1. KBiO2 (space group C2/c): r2SCAN+rVV10 mean refractive index change per unit pressure 26.29 10⁻³ per GPa, highest photoelastic stress coefficient 37.1 per TPa, max. AOFM for longitudinal acoustic waves 56.71 10⁻¹⁵ s³/kg, largest Brillouin scattering figure of merit n⁷p²/ρv 665 10⁻⁹ m² s/kg
2. K2MgCl4 (space group I4/mmm): DFT (r2SCAN) mean refractive index change per unit pressure 13.96 10⁻³ per GPa, highest photoelastic stress coefficient 3.9 per TPa, max. AOFM for longitudinal acoustic waves 3.70 10⁻¹⁵ s³/kg
3. tetragonal SrCuSeF (space group No. 129): DFT (r2SCAN) mean refractive index change per unit pressure 1.49 10⁻³ per GPa, highest photoelastic stress coefficient 23.4 per TPa, max. AOFM for longitudinal acoustic waves 4.99 10⁻¹⁵ s³/kg
4. K3TeF (space group Pm-3m): DFT (r2SCAN) mean refractive index change per unit pressure 7.79 10⁻³ per GPa, highest photoelastic stress coefficient 14.06 per TPa, max. AOFM for longitudinal acoustic waves 2.80 10⁻¹⁵ s³/kg